Compound & Symmetry & expt. & Functional & Calculated band gap with spin-orbit coupling [eV] \\
\hline
ordered Hf₀.₂Ti₀.₈Te₂ & #164 & - & HSE06 & 0.00 \\
Ca3 N2 Sn2 & #11 & - & r2SCAN & 0.00 \\
Ag1 Bi2 F11 & #72 & - & r2SCAN & 0.00 \\
In1 Pd6 Pt5 & #65 & - & r2SCAN & 0.00 \\
Hf1 Sb1 Zr1 & #129 & - & r2SCAN & 0.00 \\
Ge1 Pt1 & #194 & Ge1 Pt1 (B31, Pnma): band gap 0 eV (a metal, no gap) & r2SCAN & 0.00 \\
Cl12 Rb4 Rh1 Sb1 & #123 & - & r2SCAN+rVV10 & 0.09 \\
Nb2 Sb1 Ti1 & #131 & - & r2SCAN & 0.00 \\
Na1 Te4 Y3 & #65 & - & r2SCAN+rVV10 & 0.00 \\
Ba6 Ge14 O54 Os1 Si9 & #6 & - & HSE06 & 2.87 \\
Ba1 Pt1 Sr1 & #12 & - & r2SCAN+rVV10 & 0.00 \\
Sb2 Sc1 Y3 & #71 & - & r2SCAN+rVV10 & 0.00 \\
C1 Hf1 Se1 Zr1 & #164 & - & r2SCAN & 0.00 \\
Au3 Hf1 & #139 & - & r2SCAN & 0.00 \\
Pd1 Rh1 Sn4 & #123 & - & r2SCAN & 0.00 \\
Al3 Au2 Sr1 & #12 & - & r2SCAN & 0.00 \\